According to r²SCAN+rVV10, Ba₃GaSb₃ (Pnma) has a unit cell volume (Z = 8) of 2143 Å³. At the LDA level, CsRbSe (F-43m) shows a unit cell volume of 505.9 Å³ and a number of formula units Z of 4. According to r²SCAN, Pb₂CuH₆ (I4/mmm) has a unit-cell volume of 197.0 Å³ and a number of atoms in the cell of 18. According to LDA, CdSc₂SnO₆ (P-6m2) has a volume of the conventional unit cell of 127.5 Å³, a number of formula units Z of 1 and a volume per atom of 12.75 Å³. According to r²SCAN, Ba6Sr2Ca (P21/m) has a cell volume V of 1106 Å³, a number of formula units Z of 2 and a volume per atom of 61.43 Å³. At the PET-OMat-S+D3(BJ) (machine-learned potential) level, OsSi₄P₄ (P1) shows a unit cell volume (9 atoms) of 149.1 Å³. According to r²SCAN+rVV10, BeO (beryllia) (F-43m) has a cell volume V of 54.48 Å³ and a number of atoms in the cell of 8. At the r²SCAN+U level, Cu₂CoFe₃(PO₄)₆ (R3) shows a cell volume (hexagonal axes, Z = 3) of 1274 Å³.